Computed values

Pd7Al (space group Fm-3m) was studied in DFT-r2SCAN, where its unit cell volume (32 atoms) equals 470.1 Å³ and its volume per atom equals 14.69 Å³.

Within DFT-r2SCAN, TmBi2O4Br (space group P4/mmm, tetragonal) is found to have a cell volume V of 137.7 Å³ and a number of formula units Z of 1.

Nb5Mn (space group P4/mmm, tetragonal) was studied in MACE-MPA-0 (machine-learned potential), where its volume of the conventional unit cell equals 102.0 Å³ and its number of atoms in the cell equals 6.

Mn3CuIn4 (space group I4/mmm, tetragonal) was studied in SevenNet-0 (machine-learned potential) (remark: not the ground state), where its unit-cell volume (16 atoms) equals 285.3 Å³.

Cd2Zn3S3Se2 (space group R3m) was studied in MACE-MPA-0+D3(BJ) (machine-learned potential), where its conventional cell volume (hexagonal axes) equals 692.3 Å³ and its number of formula units Z equals 3.

KYMn2O6 (space group P-6m2, hexagonal) was studied in MACE-MPA-0 (machine-learned potential), where its conventional cell volume (Z = 1) equals 119.0 Å³.

Ag2CdSnPo4 (space group I-42m, tetragonal) was studied in r2SCAN+rVV10, where its volume of the conventional unit cell equals 582.7 Å³ and its number of formula units Z equals 2.

Within DFT-r2SCAN, CaPt2Si2 (space group I4/mmm) is found to have a unit cell volume of 179.7 Å³, a number of formula units Z of 2 and a volume per atom of 17.97 Å³.